DFT results

monoclinic Pt2La3CaSi2 (Pm, no. 6) was studied in DFT-r2SCAN, where its unit-cell volume equals 204.2 Å³ and its number of formula units Z equals 1.

Within DFT-r2SCAN, monoclinic Zr5S2 (C2/c, no. 15) is found to have a unit cell volume of 549.9 Å³ and a number of atoms in the cell of 28.

Within DFT-PBEsol, Ga3AlP4 (P-4m2) is found to have a unit cell volume of 161.5 Å³ and a number of atoms in the cell of 8.

Li2CeMnO4 (I-4m2) was studied in r2SCAN+U, where its volume of the conventional unit cell (16 atoms) equals 182.7 Å³ and its volume per atom equals 11.42 Å³.

Within r2SCAN+rVV10, rock-salt CaO (Fm-3m) is found to have a volume of the conventional unit cell (Z = 4) of 109.2 Å³.

Within MS-PBEl, monoclinic Ag4Au3Mg2 (C2/m, no. 12) is found to have a cell volume (Z = 2) of 308.9 Å³ and a volume per atom of 17.16 Å³.

Within SevenNet-l3i5 (machine-learned potential), orthorhombic Nb2TaSrO6 (Amm2, no. 38) is found to have a unit cell volume (20 atoms) of 263.6 Å³.

Within r2SCAN+rVV10, triclinic C17H13NO5 (P-1, no. 2) is found to have a conventional cell volume of 658.8 Å³ and a number of atoms in the cell of 72.

trigonal BiNa2RbCs3As (P3m1, no. 156) was studied in DFT-r2SCAN, where its cell volume V equals 345.3 Å³, its number of formula units Z equals 1 and its volume per atom equals 43.17 Å³.

Within DFT-r2SCAN, CaY4Ni2Bi (I4/mcm) is found to have a unit cell volume (Z = 4) of 807.0 Å³ and a volume per atom of 25.22 Å³.

cubic Pd (Fm-3m, no. 225) was studied in LAK, where its conventional cell volume equals 65.49 Å³ and its number of atoms in the cell equals 4.

Within DFT-PBEsol, tetragonal Al6AgNiCu4 (I4/mmm, no. 139) is found to have a cell volume V of 317.7 Å³, a number of atoms in the cell of 24 and a volume per atom of 13.24 Å³.